Calculated properties

CdS(0001)A (P6<sub>3</sub>mc)/InP(111)B (F-43m) stack by r2SCAN+rVV10 => W<sub>sep</sub> 1.97 J/m^2, minimum interfacial distance 2.54 Å, interfacial dipole -0.271 eV
ZnSe(110) (F-43m)/SrZnO<sub>2</sub>(001) (Pnma) stack by r2SCAN+rVV10 => W<sub>sep</sub> 1.35 J/m^2, minimum interfacial distance 1.96 Å, interfacial dipole 1.36 eV
Pb<sub>2</sub>ZrTiO<sub>6</sub>(110) (I4mm) [perovskite (100)]/Na<sub>3</sub>P(0001) (P6<sub>3</sub>/mmc) stack by r2SCAN+rVV10 => W<sub>sep</sub> 1.32 J/m^2, minimum interfacial distance 2.23 Å, interfacial dipole 0.88 eV
PtAs<sub>2</sub>(100) (Pa-3)/LaCuO<sub>2</sub>(01-12) (R-3m) stack by r2SCAN+rVV10 => W<sub>sep</sub> 0.854 J/m^2, minimum interfacial distance 1.86 Å, interfacial dipole 1.71 eV